DFT results

[DFT (LDA)] Zr3S4Te2 (space group P3m1), neutral S vacancy (site 2 of 4), 36-atom cell, from the pure elements (remark: doubtful: it includes the strain energy of another functional's geometry): formation energy = 4.55 eV
[DFT (r2SCAN)] SrAgP (space group P63/mmc), neutral Sr vacancy, Sr-rich: formation energy = 2.85 eV
[DFT (LDA)] orthorhombic Al3 As3 Ga4 P4 (space group Imm2, No. 44), neutral P monovacancy (site 1 of 4), 28-atom cell, from the pure elements (remark: doubtful: it includes the strain energy of another functional's geometry): formation energy = 4.20 eV
[DFT (r2SCAN)] cubic Sc-Pd-Cu compound Sc₂PdCu (space group Fm3̄m, No. 225), neutral Pd antisite on the Sc site, 32-atom cell, from the pure elements: formation energy = 0.31 eV
[DFT (r2SCAN)] ScCo2 (space group Fd-3m), neutral Sc vacancy, Sc-rich: formation energy = 2.30 eV
[DFT (r2SCAN)] hexagonal perovskite Ba₅Ta₄O₁₅, neutral O monovacancy, O-rich: formation energy = 6.37 eV
[hybrid DFT (HSE06)] GaAlBi2 (space group R3m), neutral Ga vacancy, 28-atom cell, from the pure elements (remark: doubtful: it includes the strain energy of another functional's geometry): formation energy = 1.98 eV
[DFT (r2SCAN)] Ru4IrNiAl6 (space group P4mm), neutral Al vacancy (site 1 of 6), 48-atom cell, from the pure elements: formation energy = 4.45 eV
[DFT-PBEsol] monoclinic ordered Cd₀.₈Zn₀.₂Te (space group Cm, No. 8), neutral Cd monovacancy (site 1 of 4), 30-atom cell, from the pure elements (remark: doubtful): formation energy = 2.34 eV
[DFT-PBEsol] rhombohedral beryllium cadmium zinc telluride (BeCd₂Zn₅Te₈) (space group R3m, No. 160), neutral Te monovacancy (site 6 of 8), 48-atom cell, from the pure elements: formation energy = 3.30 eV
[r²SCAN+SOC] Sc4Pt3Ag (space group R-3m), neutral H interstitial, 32-atom cell, from the pure elements (remark: doubtful: it includes the strain energy of another functional's geometry): formation energy = -0.03 eV
[r²SCANh] cubic magnesium nickel oxide (Mg₃NiO₄) (space group Pm3̄m, No. 221), neutral O monovacancy, O-rich: formation energy = 5.90 eV